| Crystal | Space group | System | Theory | Result |
|---|---|---|---|---|
| Ni2MnIn | Fm-3m | (100) surface, ending in half a plane of Ni over MnIn | r2SCAN | out-of-plane displacement of outer nickel atoms (positive away from the slab centre) -0.32 Å |
| rhombohedral K2SrNb6Cl18(01-12) slab | #148 | outermost layer Cl, subsurface K, 2 Cl and Nb | r2SCAN | out-of-plane displacement of outer chlorine atoms (positive away from the slab centre) -0.06 Å |
| orthorhombic Sr3Bi2O(021) slab | #63 | outermost layer O, subsurface Sr | r²SCAN+rVV10 | out-of-plane displacement of outer oxygen atoms (positive away from the slab centre) -0.24 Å |
| monoclinic RbHgSbSe3(001) slab | #14 | outermost layer Hg, subsurface Se | r²SCAN+rVV10 | out-of-plane displacement of outer mercury atoms (positive away from the slab centre) 0.13 Å |
| orthorhombic SrCaSnN(001) slab | #63 | outermost layer SrCaSnN, subsurface SrCaSnN | r2SCAN | out-of-plane displacement of outer strontium atoms (positive away from the slab centre) 0.24 Å; out-of-plane displacement of outer nitrogen atoms (positive away from the slab centre) -0.08 Å; out-of-plane displacement of outer calcium atoms (positive away from the slab centre) -0.06 Å; out-of-plane displacement of outer tin atoms (positive away from the slab centre) 0.13 Å |
| rhombohedral Y6RuO12(10-11) slab | #148 | outermost layer O, subsurface YO | r2SCAN | out-of-plane displacement of outer oxygen atoms (positive away from the slab centre) 0.06 Å |
| scheelite-type SrMoO4(101) slab | - | outermost layer Sr, subsurface O | r2SCAN | out-of-plane displacement of outer strontium atoms (positive away from the slab centre) -0.28 Å |
| beta-Zn2V2O7(110) slab | #12 | outermost layer O, subsurface O and Zn | r2SCAN | out-of-plane displacement of outer oxygen atoms (positive away from the slab centre) 0.01 Å |
| tetragonal CrNbN(110) slab | #129 | outermost layer CrNbN, subsurface CrNbN | r2SCAN | out-of-plane displacement of outer chromium atoms (positive away from the slab centre) -0.09 Å; out-of-plane displacement of outer niobium atoms (positive away from the slab centre) -0.07 Å; out-of-plane displacement of outer nitrogen atoms (positive away from the slab centre) 0.22 Å |
| tetragonal TiSnO4(110) slab | #109 | outermost layer 2 O, subsurface TiSn | r2SCAN | out-of-plane displacement of outer oxygen atoms (positive away from the slab centre) 0.08 Å |
| cubic MgIn2S4(110) slab | #227 | outermost layer a half-occupied layer of S, subsurface a half-occupied layer of In, a half-occupied layer of S and MgInS2 | r2SCAN | out-of-plane displacement of outer sulfur atoms (positive away from the slab centre) 0.15 Å |
| tetragonal La2InGe2(210) slab | #127 | outermost layer a half-occupied layer of In, subsurface Ge | r2SCAN | out-of-plane displacement of outer indium atoms (positive away from the slab centre) -0.22 Å |
| monoclinic Cs2Hg3I8·H2O(010) slab | #8 | outermost layer HgI, subsurface I | r²SCAN+rVV10 | out-of-plane displacement of outer mercury atoms (positive away from the slab centre) -0.46 Å; out-of-plane displacement of outer iodine atoms (positive away from the slab centre) 0.23 Å |
| tetragonal Pt12Si5(110) slab | #87 | outermost layer Pt, subsurface Si | r2SCAN | out-of-plane displacement of outer platinum atoms (positive away from the slab centre) -0.24 Å |
| orthorhombic SrCu2O3(101) slab | #65 | outermost layer SrCu2O3, subsurface SrCu2O3 | r2SCAN | out-of-plane displacement of outer copper atoms (positive away from the slab centre) -0.20 Å; out-of-plane displacement of outer strontium atoms (positive away from the slab centre) -0.06 Å |
| hexagonal LaMgPt(10-10) slab | #189 | outermost layer La, subsurface Pt | r2SCAN | out-of-plane displacement of outer lanthanum atoms (positive away from the slab centre) -0.13 Å |